monoclinic Ca2Au2BiSb (space group Pm, No. 6), 121Sb Mössbauer resonance; r2SCAN+rVV10; mean isomer shift against InSb: 0.46 mm/s
rhombohedral KPdSb2 (space group R3m, No. 160), 121Sb Mössbauer resonance; r2SCAN+rVV10; mean isomer shift against InSb: -0.55 mm/s
CrSb3(PO4)6 (space group R3), 121Sb Mössbauer spectrum; r²SCAN; mean isomer shift against InSb: 10.06 mm/s
orthorhombic CaPd5Sb3 (space group Cmcm, No. 63), 121Sb Mössbauer resonance; r²SCAN; mean isomer shift against InSb: 1.26 mm/s
rhombohedral Sb8Se3 (space group R-3m, No. 166), 121Sb Mössbauer resonance; r2SCAN+rVV10; mean isomer shift against InSb: -3.80 mm/s
trigonal Sb4AsTe7 (space group P-3m1, No. 164), 121Sb Mössbauer resonance; r2SCAN+rVV10; mean isomer shift against InSb: -5.68 mm/s
tetragonal InSb3 (space group P4/nmm, No. 129), 121Sb Mössbauer resonance; r2SCAN+rVV10; mean isomer shift against InSb: -1.80 mm/s
LiBaSbS3 (space group Pbam), 121Sb Mössbauer spectrum; r2SCAN+rVV10; mean isomer shift against InSb: -3.06 mm/s
tetragonal Sr2Rh4GaSb3 (space group P-4m2, No. 115), 121Sb Mössbauer resonance; r²SCAN; mean isomer shift against InSb: 1.79 mm/s
rhombohedral Sb3AsTe3 (space group R-3m, No. 166), 121Sb Mössbauer resonance; r2SCAN+rVV10; mean isomer shift against InSb: -5.08 mm/s
orthorhombic AgSbSiO5 (space group Pnna, No. 52), 121Sb Mössbauer resonance; r²SCAN; mean isomer shift against InSb: 9.07 mm/s